First-principles data

Ti₂C (dititanium carbide) in #164 / PBEsol+DMFT / Sommerfeld coefficient γ 4.896 mJ/(mol K²)
Au₂AgCuBa₄O₈ in #139 / PBEsol+DMFT / Sommerfeld coefficient γ 36.53 mJ/(mol K²)
Rh₃Si in #123 / PBEsol+DMFT / Sommerfeld coefficient γ 22.172 mJ/(mol K²)
In₂Au₃Pd₃ in #47, -1.5% uniaxial strain along [001] / PBEsol+DMFT / Sommerfeld coefficient γ 5.944 mJ/(mol K²)
Ir₄NiCo in #123 / PBEsol+DMFT / Sommerfeld coefficient γ 24.660 mJ/(mol K²)
AlCoRh₂(11-20) surface in #156, 5.4 Å film / PBEsol+DMFT / Sommerfeld coefficient γ 49.56 mJ/(mol K²)
VPSe in Immm / PBEsol+DMFT / Sommerfeld coefficient γ 9.936 mJ/(mol K²)
In₂TaTi in #123 / PBEsol+DMFT / Sommerfeld coefficient γ 7.912 mJ/(mol K²)
CoIrZrMg in #129 / PBEsol+DMFT / Sommerfeld coefficient γ 8.276 mJ/(mol K²)
CoIn8 in P-62m / PBEsol+DMFT / Sommerfeld coefficient γ 10.656 mJ/(mol K²)
VGe₂ (vanadium digermanide) in #139, (100) surface plane, 4.9 Å film / PBEsol+DMFT / Sommerfeld coefficient γ 7.704 mJ/(mol K²)
AlRuSc₂ in #225 / PBEsol+DMFT / Sommerfeld coefficient γ 5.612 mJ/(mol K²)